DFT-r2SCAN run on hexagonal gallium nitride, substitutional tin on the gallium site next to the nitrogen self-interstitial (Sn_Ga–N_i) finished: charge-state transition level (+2/+1) referenced to the VBM = 0.82 eV, charge-state transition level (+1/0) referenced to the VBM = 1.24 eV
DFT-r2SCAN run on Ca4Pt2N in I4/mmm finished: electric field gradient Vzz at N = 2.62 ×10²¹ V/m², N-site field-gradient asymmetry parameter = 0.00, unsigned quadrupole coupling constant (QCC) of N = 1.30 MHz, highest zero-field quadrupole resonance frequency of the N nuclei = 0.972 MHz
DFT-r2SCAN run on Ba2In2O5 in Ima2, at 600 K finished: lattice thermal conductivity = 1.6 W/mK, lattice contribution to thermal conductivity in the isotopically pure limit = 1.6 W/mK, lattice thermal conductivity at a grain size of 100 nm = 1.3 W/mK, thermal diffusivity of the lattice = 0.67 mm²/s, isochoric volumetric heat capacity = 2.33 MJ/(m³ K), heat-capacity-weighted anharmonic linewidth (% of frequency) = 7.5
DFT-r2SCAN run on Cs2BeO2 in C2/m finished: NN Be–O separation = 1.50 Å, NN Cs–O separation = 2.84 Å